{"formula": "Ti2GaN", "sg": "P63/mmc", "case": "element: Ga", "xc": "a learned potential, harmonic, on a structure that the potential relaxed and DFT didn't", "upper edge divided by lower edge of the lowest-frequency gap in the phonon spectrum computed with a machine-learning force field (1 without a gap)": 1.05, "vibrational zero-point energy calculated with a machine learning force field [meV atom⁻¹]": 59.9, "vibrational contribution to the entropy at T = 298 K (ML potential) [J/(mol K)]": 82.8, "Ga-projected average phonon frequency ⟨ω⟩ (ML potential) [1/cm]": 150, "√⟨u²⟩ per Cartesian direction for Ga at T = 298 K (machine-learned force field) [Å]": 0.080}
{"formula": "Ba2Sr6Pt", "sg": "Fm-3m, cubic", "xc": "r2SCAN meta-GGA", "energy above the ground-state hull [meV atom⁻¹]": 5, "cohesive energy per atom [eV per atom]": 2.55, "electronic DOS g(EF) [per eV per atom]": 0.70, "unrenormalized Sommerfeld coefficient γ0 [mJ/(mol K²)]": 14.76, "volumetric mass density [g/cm³]": 3.49, "formation enthalpy with spin-orbit coupling [eV per atom]": -0.257}
{"formula": "ZrTiSi", "sg": "P4/nmm, tetragonal", "case": "superlattice, 1/1 stacking", "xc": "PBEsol+DMFT", "Sommerfeld constant [mJ/(mol K²)]": 5.043}
{"formula": "amorphous 39.7Ta2O5–29BaO–13Ga2O3–18.3GeO2 (mol%)", "xc": "r²SCAN+rVV10", "remark": "a learned potential made the glass", "vibrational entropy at 300 K [k_B per atom]": 2.62, "ZPVE [meV atom⁻¹]": 68.7}
{"formula": "ScAsTe", "sg": "P4/nmm", "xc": "r²SCAN+rVV10, harmonic", "high-to-low edge ratio of the lowest-lying vibrational band gap at the r2SCAN level (1 if no gap opens)": 1.14, "vibrational zero-point energy at the r²SCAN level [meV atom⁻¹]": 27.1, "harmonic vibrational entropy at 298 K from r2SCAN [J/(mol K)]": 108.0}
{"formula": "half-Heusler ZrCoBi", "xc": "r2SCAN meta-GGA", "isochoric heat capacity CV at T = 50 K [J/(mol K)]": 20.7, "isochoric heat capacity CV at T = 100 K [J/(mol K)]": 48.0, "isochoric heat capacity CV at T = 200 K [J/(mol K)]": 66.0, "isochoric heat capacity CV at T = 298 K [J/(mol K)]": 70.8, "isochoric heat capacity CV at T = 600 K [J/(mol K)]": 73.8, "isochoric heat capacity CV at T = 1000 K [J/(mol K)]": 74.4}
{"formula": "Si2Te", "sg": "Cmcm", "xc": "r²SCAN+rVV10", "phonon entropy Sph(50 K) [J/(mol K)]": 14.1, "phonon entropy Sph(100 K) [J/(mol K)]": 33.3, "phonon entropy Sph(200 K) [J/(mol K)]": 64.8, "phonon entropy Sph(298 K) [J/(mol K)]": 88.8, "phonon entropy Sph(600 K) [J/(mol K)]": 136.8, "phonon entropy Sph(1000 K) [J/(mol K)]": 174.0}
{"formula": "V3Hf3GeSi2", "sg": "P-62m", "xc": "PBEsol+DMFT", "Sommerfeld constant [mJ/(mol K²)]": 14.940}
{"formula": "NiGe4", "sg": "P3_121, trigonal", "case": "-1% biaxial strain parallel to (0001)", "xc": "PBEsol+DMFT", "Sommerfeld constant [mJ/(mol K²)]": 3.900}
{"formula": "MgZn2F6", "sg": "P-31m, trigonal", "xc": "r2SCAN meta-GGA", "phonon entropy Sph(50 K) [J/(mol K)]": 10.8, "phonon entropy Sph(100 K) [J/(mol K)]": 46.8, "phonon entropy Sph(200 K) [J/(mol K)]": 131.4, "phonon entropy Sph(298 K) [J/(mol K)]": 202.5, "phonon entropy Sph(600 K) [J/(mol K)]": 345.6, "phonon entropy Sph(1000 K) [J/(mol K)]": 457.2}
{"formula": "MgNi5P2", "sg": "Immm", "xc": "PBEsol+DMFT", "Sommerfeld constant [mJ/(mol K²)]": 15.480}
{"formula": "Pt7Zn", "sg": "Fm-3m, cubic", "xc": "r2SCAN meta-GGA", "energy above the ground-state hull [meV atom⁻¹]": 0.0, "cohesive energy per atom [eV per atom]": 5.36, "electronic DOS g(EF) [per eV per atom]": 1.16, "unrenormalized Sommerfeld coefficient γ0 [mJ/(mol K²)]": 21.76, "volumetric mass density [g/cm³]": 19.75, "formation enthalpy with spin-orbit coupling [eV per atom]": -0.206}